Ir (No. 194) by r2SCAN meta-GGA → λ_dip (reflectance) 480 nm, reflectance at the dip 71 %
WMoRh4 (C2/m) by r2SCAN meta-GGA → Re ε_r at 633 nm wavelength -3.1, imaginary dielectric function ε_2(633 nm) 44
Sc3RhAl3Sn2 (P-62m) by r2SCAN meta-GGA → bulk modulus K 94 GPa
RbBaCO₃F (No. 187) by r2SCAN meta-GGA → cell volume per atom 19 A^3/atom
LaMg4Zn2 (Pnnm) by r²SCAN, from the optical spectrum → free-carrier plasma frequency ω_p 3.39 eV
UFr₂Br₆ (No. 225) by r²SCAN+U → ΔE_f -1.9 eV per atom
Sn₇PbZn₁₆Si₈P₃₂ (No. 81) by r²SCANh → magnetic moment 0.0 μ_B/atom
Sc3Ni2Zn3 (P-62m) by r2SCAN meta-GGA → reflectance (λ = 450 nm) 53 %, reflectance (λ = 550 nm) 54 %, reflectance (λ = 633 nm) 59 %, reflectance (λ = 650 nm) 61 %